Computed values

[r2SCAN] CuZnAuF₆ (C2/c, #15): net magnetic moment = 0.00 μB/formula unit
[LDA] Co2CrS4 (I-42m): total spin moment per formula unit = 0.33 μB
[PBEsol] YFeS₃ (Pm3̄m, #221) (remark: doubtful; another spin order may be lower): magnetic moment per formula unit = 2.67 μB
[r2SCAN] Ca₃Bi₂O₇ (Cmc2₁, #36): net magnetic moment = 0.00 μB per formula unit
[r²SCAN+U+rVV10] Co2ClF3 (C2/m): total spin moment = 0.50 μB/formula unit
[r²SCAN+rVV10] Cs3NiO4 (P21/m): net magnetic moment = 0.00 μB/formula unit
[rVV10] MoI₃ (C2/m, #12): total spin moment = 0.00 μB per formula unit
[r2SCAN] CeBi₂Cu₂O₄S₂ (I4/mmm, #139): total magnetic moment = 0.01 μB per formula unit
[r2SCAN] TiPt₈ (I4/mmm, #139): net moment = 0.00 μB/formula unit
[optB86b-vdW] Cs₂Te (Fm3̄m, #225): total magnetic moment = 0.00 μB per formula unit
[PBE0] SrLa₆Zr₆F₄₄ (R3, #146): total magnetic moment per formula unit = 0.00 μB
[rev-vdW-DF2] MoReSe₄ (P6̄m2, #187): total magnetic moment = 0.34 μB/formula unit